PBEsol gives MoCr3Rh4 (space group I4/mmm) (remark: not the ground state) a total magnetic moment of 0.56 μB per formula unit. PBEsol predicts that orthorhombic V₄Co₄N (space group Imm2) (remark: another spin order may be lower) has a total magnetic moment of 1.12 μB per formula unit. GAM gives hexagonal Fe₄C₂AsSe (space group P6̄m2) (remark: doubtful: it relaxed to a cell whose proportions differ from the given one's by over 8%; another spin order may be lower) a total magnetic moment of 6.04 μB per formula unit. r2SCAN gives orthorhombic ZrInSn (space group Cmcm) a total magnetic moment of 0.00 μB per formula unit. r2SCAN gives Ta4CN3H3 (space group P-6m2) a total magnetic moment of 0.00 μB per formula unit. HSE06 gives tetragonal HfAuMn (space group I4mm) (remark: not the ground state) a total magnetic moment of 0.00 μB per formula unit. r2SCAN predicts that LaYMgO4 (space group P4/nmm) has a total magnetic moment of 0.00 μB per formula unit. PBE predicts that monoclinic LaNiGeH (space group Cc) has a total magnetic moment of 0.00 μB per formula unit. r2SCAN predicts that tetragonal InAl₄P₅ (space group I4̄) has a total magnetic moment of 0.00 μB per formula unit. r2SCAN+rVV10 gives tetragonal Zn₂AuGaTe₄ (space group P4̄2c) a total magnetic moment of 0.00 μB per formula unit. r2SCAN predicts that cubic Li₂AuSb (space group F4̄3m) has a total magnetic moment of 0.00 μB per formula unit. HSE06 predicts that orthorhombic AgCu₂PS₄ (space group Pmn2₁) has a total magnetic moment of 0.00 μB per formula unit. r2SCAN+rVV10 predicts that tetragonal Mn₂CuGa (space group P4/nmm) has a total magnetic moment of 0.11 μB per formula unit. r2SCAN+D3 gives red bronze KMo3O9 (space group C2/m) a total magnetic moment of 0.00 μB per formula unit. r2SCAN predicts that Fe3Pt2 (space group I4/mmm) has a total magnetic moment of 10.17 μB per formula unit. r2SCAN gives cubic Ru₂SiSe₄ (space group Fd3̄m) a total magnetic moment of 0.00 μB per formula unit. r2SCAN+rVV10 gives tetragonal RbRhBi₃ (space group I4mm) a total magnetic moment of 0.00 μB per formula unit. PBE+U gives monoclinic K₄V₂O₇ (space group C2/m) a total magnetic moment of 0.00 μB per formula unit. r2SCAN+rVV10 gives monoclinic RbTlGeS₃ (space group C2/m) a total magnetic moment of 0.00 μB per formula unit. r2SCAN gives orthorhombic Sc₅VRu₆ (space group Cmmm) a total magnetic moment of 0.00 μB per formula unit. r2SCAN gives tetragonal BaLa₃O₃ (space group P4/nmm) (remark: the magnetic order is undecided) a total magnetic moment of 0.01 μB per formula unit. PBE predicts that V5Bi4Sb5 (space group P4/n) has a total magnetic moment of 0.00 μB per formula unit. HSEsol gives Cs12Ag6Bi5AuCl36 (space group C2/m) a total magnetic moment of 0.00 μB per formula unit. PBE+U predicts that monoclinic Cr₂Ti₂O₇ (space group C2/m) has a total magnetic moment of 0.00 μB per formula unit. AM05 gives tetragonal Zn₃Y₂Mn (space group P4/mmm) (remark: another spin order may be lower) a total magnetic moment of 3.04 μB per formula unit. r2SCAN predicts that orthorhombic Pr₂Ni₃Ge₅ (space group Ibam) (remark: 4f moments left out) has a total magnetic moment of 0.00 μB per formula unit. r2SCAN predicts that Cr3Si (space group Fm-3m) (remark: doubtful; another spin order may be lower) has a total magnetic moment of 2.0 μB per formula unit. MS-PBEl gives tetragonal MnFeIn₂ (space group P4/mmm) (remark: other calculations of this phase find no net moment) a total magnetic moment of 5.82 μB per formula unit. r2SCAN predicts that trigonal Li₃Mo₂N₄ (space group P3m1) has a total magnetic moment of 0.00 μB per formula unit. r2SCAN+U predicts that Na2FeO3 (space group Cc) has a total magnetic moment of 0.00 μB per formula unit. r2SCAN predicts that monoclinic Mg₁₁PdZr₆O₂₄ (space group Cm) has a total magnetic moment of 0.00 μB per formula unit. PBEsol predicts that Ca3NiVO6 (space group R-3c) (remark: doubtful; another spin order may be lower) has a total magnetic moment of 1.00 μB per formula unit.